Simulation summary

Formula, Symmetry, System, Theory, Remark, Result
half-Heusler lithium zinc arsenide, -, hole transport, r²SCAN + spin-orbit coupling, -, highest power factor over relaxation time (300 K) 8.4 ×10¹⁰ W/(m K² s); highest power factor over relaxation time (600 K) 31 ×10¹⁰ W/(m K² s); highest power factor over relaxation time (900 K) 62 ×10¹⁰ W/(m K² s)
HgAs2, P-3m1, n-type carriers, HSE06 + spin-orbit coupling, -, highest power factor over relaxation time (300 K) 14 ×10¹⁰ W/(m K² s); highest power factor over relaxation time (600 K) 48 ×10¹⁰ W/(m K² s); highest power factor over relaxation time (900 K) 96 ×10¹⁰ W/(m K² s)
Pd2Ni2TiZr2As4, Pm, n-type carriers, r²SCAN + spin-orbit coupling, "The undoped crystal's own electrons and holes change the coefficient by 10 μV/K or more up to 10²¹ per cm³ at 300 K, up to 10²¹ at 600 K and up to 10²¹ at 900 K, and the second set's often at heavier doping and lower temperature too. Those values hang on the overlap, and on giving electrons and holes the same relaxation time. r2SCAN can close a real gap. HSE06 gives these bands no gap", highest power factor over relaxation time (300 K) 8.0 ×10¹⁰ W/(m K² s); highest power factor over relaxation time (600 K) 9.0 ×10¹⁰ W/(m K² s); highest power factor over relaxation time (900 K) 4.9 ×10¹⁰ W/(m K² s)
GaLa5Te8, I-4, hole transport, r²SCAN + spin-orbit coupling, "The undoped crystal's own electrons and holes change the coefficient by 10 μV/K or more up to 10¹⁸ per cm³ at 900 K, and the second set's often at heavier doping and lower temperature too. Those values hang on the gap, and on giving electrons and holes the same relaxation time. r2SCAN usually makes a gap too narrow. HSE06 gives these bands a gap of 1.38 eV", highest power factor over relaxation time (300 K) 11 ×10¹⁰ W/(m K² s); highest power factor over relaxation time (600 K) 18 ×10¹⁰ W/(m K² s); highest power factor over relaxation time (900 K) 20 ×10¹⁰ W/(m K² s)
AuCaSb, P6_3mc, n-type carriers, r²SCAN + spin-orbit coupling, "The undoped crystal's own electrons and holes change the coefficient by 10 μV/K or more up to 10¹⁹ per cm³ at 300 K, up to 10²⁰ at 600 K and up to 10²⁰ at 900 K, and the second set's often at heavier doping and lower temperature too. Those values, of which some even have their sign reversed, hang on the overlap, and on giving electrons and holes the same relaxation time. r2SCAN can close a real gap", highest power factor over relaxation time (300 K) 12 ×10¹⁰ W/(m K² s)
(H3O)2ZrF6, C2/c, holes, HSE06 + spin-orbit coupling, "The holes are so heavy that they may hop rather than move in bands, which the calculation assumes", highest power factor over relaxation time (300 K) 7.2 ×10¹⁰ W/(m K² s); highest power factor over relaxation time (600 K) 7.4 ×10¹⁰ W/(m K² s); highest power factor over relaxation time (900 K) 7.1 ×10¹⁰ W/(m K² s)
InBa2SbO6, Fm-3m, hole transport, r²SCAN + spin-orbit coupling, -, highest power factor over relaxation time (300 K) 32 ×10¹⁰ W/(m K² s); highest power factor over relaxation time (600 K) 54 ×10¹⁰ W/(m K² s); highest power factor over relaxation time (900 K) 62 ×10¹⁰ W/(m K² s)
ordered Cd0.8Zn0.2O, R3m, n-type carriers, r²SCAN + spin-orbit coupling, "The undoped crystal's own electrons and holes change the coefficient by 10 μV/K or more up to 10¹⁸ per cm³ at 300 K, up to 10¹⁹ at 600 K and up to 10¹⁹ at 900 K, and the second set's often at heavier doping and lower temperature too. Those values hang on the gap, and on giving electrons and holes the same relaxation time. r2SCAN usually makes a gap too narrow", "highest power factor over relaxation time (with a coefficient of at least 100 microvolt per K, 600 K) 2.7 ×10¹⁰ W/(m K² s); highest power factor over relaxation time (with a coefficient of at least 100 microvolt per K, 900 K) 5.3 ×10¹⁰ W/(m K² s)"
Ba4Mg(CN2)4F2, P21/c, electrons, r²SCAN + spin-orbit coupling, -, highest power factor over relaxation time (300 K) 7.4 ×10¹⁰ W/(m K² s); highest power factor over relaxation time (600 K) 12 ×10¹⁰ W/(m K² s); highest power factor over relaxation time (900 K) 13 ×10¹⁰ W/(m K² s)
Na2BeF4 (sodium fluoroberyllate), P2_1/c, n-type carriers, r²SCAN + spin-orbit coupling, -, highest power factor over relaxation time (300 K) 3.4 ×10¹⁰ W/(m K² s); highest power factor over relaxation time (600 K) 9.3 ×10¹⁰ W/(m K² s); highest power factor over relaxation time (900 K) 17 ×10¹⁰ W/(m K² s)
cristobalite-type germania, P4_12_12, n-type carriers, r²SCAN + spin-orbit coupling, -, highest power factor over relaxation time (300 K) 2.8 ×10¹⁰ W/(m K² s); highest power factor over relaxation time (600 K) 7.7 ×10¹⁰ W/(m K² s); highest power factor over relaxation time (900 K) 14 ×10¹⁰ W/(m K² s)
BaSe3 (barium triselenide), P-42_1m, hole transport, r²SCAN + spin-orbit coupling, "The undoped crystal's own electrons and holes change the coefficient by 10 μV/K or more up to 10¹⁸ per cm³ at 900 K, and the second set's often at heavier doping and lower temperature too. Those values hang on the gap, and on giving electrons and holes the same relaxation time. r2SCAN usually makes a gap too narrow. HSE06 gives these bands a gap of 1.85 eV", highest power factor over relaxation time (300 K) 21 ×10¹⁰ W/(m K² s); highest power factor over relaxation time (600 K) 43 ×10¹⁰ W/(m K² s); highest power factor over relaxation time (900 K) 50 ×10¹⁰ W/(m K² s)